| compound | symmetry | method | result |
|---|---|---|---|
| In2GaAlO6 | R3 | MACE-MPA-0 (machine-learned potential) | unit cell volume (hexagonal axes) 329.8 Å³; number of atoms in the cell 30 |
| ordered Si0.5Ge0.5 | Cm, monoclinic | DFT-PBEsol | unit cell volume (24 atoms) 510.0 Å³ |
| Mg3CdS3Se | Pmm2, orthorhombic | DFT (r2SCAN) | unit cell volume (8 atoms) 193.2 Å³; volume per atom 24.15 Å³ |
| Sc5C3N | P63mc, hexagonal | DFT-PBEsol | volume of the conventional unit cell (Z = 2) 273.7 Å³ |
| lanthanum manganese oxide La2Mn2O5 | Pbam, orthorhombic | DFT (r2SCAN) | conventional cell volume 231.3 Å³; number of formula units Z 2 |
| LiGeTaO5 | C2/c, monoclinic | DFT-PBEsol | unit-cell volume 403.3 Å³; number of formula units Z 4; volume per atom 12.60 Å³ |
| Zn3S2Te | I-4m2, tetragonal | DFT (r2SCAN) | cell volume (12 atoms) 267.9 Å³ |
| Cd2Zn2Te3Se | C2 | r²SCAN+rVV10 | unit cell volume 474.1 Å³; number of formula units Z 2 |
| ZrPd3Si3Ge | Pm | DFT-PBE | unit cell volume (Z = 1) 129.3 Å³ |
| Sc2O2Se | I4/mmm, tetragonal | MACE-MPA-0 (machine-learned potential) | volume of the unit cell 149.0 Å³; number of atoms in the cell 10 |
| HfTiSi2 | Pmn21 | SevenNet-0 (machine-learned potential) | cell volume 128.7 Å³; number of formula units Z 2 |
| Cr2HfTaC2N2 | C2/m | hybrid DFT (HSE06) | cell volume (Z = 4) 329.9 Å³ |
| Na3Li(SO4)2·6H2O | R3c | RPBE | unit-cell volume (hexagonal axes) 2102 Å³; number of formula units Z 6 |
| La2InSn | P4/mmm | DFT (r2SCAN) | cell volume V (4 atoms) 122.4 Å³ |
| GaAl3Sb4 | Pmm2 | MN15 | cell volume V (8 atoms) 229.9 Å³; volume per atom 28.74 Å³ |
| tetragonal zirconia | - | CHGNet 0.3.0 (machine-learned potential) | volume of the unit cell 70.41 Å³; number of formula units Z 2; volume per atom 11.73 Å³ |
| intermetallic NbPt2Al3 | P4/mmm, tetragonal | DFT (LDA) | cell volume V (Z = 1) 88.12 Å³; volume per atom 14.69 Å³ |
| V6GeAs | Pm-3, cubic | DFT-PBEsol | cell volume 104.0 Å³; number of formula units Z 1 |
| chromium germanium telluride | R-3, rhombohedral | r²SCAN+rVV10 | unit cell volume (hexagonal axes, 30 atoms) 850.2 Å³; volume per atom 28.34 Å³ |
| NaFeTi3O8 | Cm | r²SCAN+U | unit cell volume 291.2 Å³; number of formula units Z 2; volume per atom 11.20 Å³ |
| SrZrF6 | Fm-3m | DFT-PBEsol | unit-cell volume 689.6 Å³; number of atoms in the cell 32 |
| intermetallic Mg3ZrRh4 | P4/mmm, tetragonal | DFT (r2SCAN) | volume of the conventional unit cell 123.3 Å³; number of atoms in the cell 8 |
| Ti4C2SnPb | P2/m | DFT (r2SCAN) | cell volume V (Z = 1) 123.3 Å³; volume per atom 15.41 Å³ |
| K2Pt3HfTe2S4 | C2/m | r²SCAN+rVV10 | conventional cell volume (24 atoms) 592.3 Å³ |